GFN1-xTB (tight binding) run on AsGa3P2 (space group P3m1), (0001) biaxial strain, ε∥ = -2.25%, ε⊥ = 0 finished: energy relative to the unstrained cell = 12.27 meV/atom, mean in-plane stress, positive in tension = -3.929 GPa
MEAM (force field) run on Ni (space group Fm-3m), +1.5% uniaxial strain along [111] finished: energy relative to the unstrained cell = 2.405 meV/atom, uniaxial stress, positive in tension = 4.683 GPa
DFT-r2SCAN run on cubic indium nitride, +2.4% strain along the [111] axis, no transverse cell relaxation finished: energy relative to the unstrained cell = 6.600 meV/atom, uniaxial stress, positive in tension = 5.880 GPa
DFT-r2SCAN run on ZnCd4S2Se3 (space group R3m), -2% biaxial strain in the (0001) plane finished: energy relative to the unstrained cell = 6.006 meV/atom, mean in-plane stress, positive in tension = -1.867 GPa
MACE-MPA-0 (machine-learned potential) run on Cu2ZnSiS4 (space group Pmn21), +3% uniaxial strain along [010] finished: energy relative to the unstrained cell = 4.205 meV/atom, uniaxial stress, positive in tension = 2.430 GPa
DFT-r2SCAN run on ordered Cd0.2Zn0.8Se (space group R3m), under biaxial strain of -1.5% in the (0001) plane finished: energy relative to the unstrained cell = 4.056 meV/atom, mean in-plane stress, positive in tension = -1.850 GPa
DFT-r2SCAN run on NiP3Si2 (space group Imm2), +3% strain along the [100] axis, no transverse cell relaxation (remark: doubtful) finished: energy relative to the unstrained cell = 9.050 meV/atom
MACE-MPA-0 (machine-learned potential) run on Ag4Au3 (space group Immm), [010] axis strained uniaxially by +1.2% finished: energy relative to the unstrained cell = 0.381 meV/atom, uniaxial stress, positive in tension = 0.573 GPa
DFT-r2SCAN run on Cs2Pd2PtSe4 (space group Fmmm), under biaxial strain of -0.75% in the (010) plane finished: energy relative to the unstrained cell = 0.362 meV/atom, mean in-plane stress, positive in tension = -0.259 GPa
MACE-MPA-0 (machine-learned potential) run on CaO6SnY2 (space group R3), under biaxial strain of +4.5% in the (10-10) plane finished: energy relative to the unstrained cell = 33.10 meV/atom, mean in-plane stress, positive in tension = 7.949 GPa
r2SCAN+rVV10 run on H8N2S2Si4 (space group C2/c), (100) biaxial strain, ε∥ = -3%, ε⊥ = 0 finished: energy relative to the unstrained cell = 1.944 meV/atom, mean in-plane stress, positive in tension = -0.851 GPa
PET-OMat-S (machine-learned potential) run on Si3Sr2 (space group Cmcm), under biaxial strain of -2.4% in the (001) plane finished: energy relative to the unstrained cell = 5.148 meV/atom, mean in-plane stress, positive in tension = -1.425 GPa
PET-MAD-S 1.6 (machine-learned potential) run on silver indium selenide (space group R-3m), [0001]–[11-20] shear strain: +3.6% finished: energy relative to the unstrained cell = 1.544 meV/atom, shear stress = 0.627 GPa
PET-MAD-S 1.6 (machine-learned potential) run on Ge4VW (space group C2/m), under biaxial strain of -1.6% in the (100) plane finished: energy relative to the unstrained cell = 8.188 meV/atom, mean in-plane stress, positive in tension = -5.724 GPa
DFT-PBEsol run on Mg3SSe2 (space group Immm), under biaxial strain of +1% in the (001) plane finished: energy relative to the unstrained cell = 1.704 meV/atom, mean in-plane stress, positive in tension = 1.439 GPa
SevenNet-l3i5 (machine-learned potential) run on Ti3Nb3Ge4 (space group Amm2), +1% biaxial strain in the (001) plane finished: energy relative to the unstrained cell = 2.335 meV/atom, mean in-plane stress, positive in tension = 2.205 GPa